DFT results

[GGA-PBEsol] Cu6Sn5 (C2/c, No. 15): TCR at 300 K = 0.35 % per K, 77 K resistivity = 2.2 micro-ohm cm, 300 K resistivity of a 8 nm line along the most conductive of the three axes = 22 micro-ohm cm, current-weighted MFP at 300 K = 12 nm, Drude lifetime τD at T = 300 K = 13 fs, Wiedemann–Franz electronic thermal conductivity at 300 K = 65 W m-1 K-1
[r²SCAN] Co3Al3Si4 (Im-3m, No. 229): TCR at 300 K = 0.40 % per K, 77 K resistivity = 3.4 micro-ohm cm, 300 K resistivity of a 8 nm line along the most conductive of the three axes = 57 micro-ohm cm, current-weighted MFP at 300 K = 7.5 nm, Drude lifetime τD at T = 300 K = 14 fs, Wiedemann–Franz electronic thermal conductivity at 300 K = 24 W m-1 K-1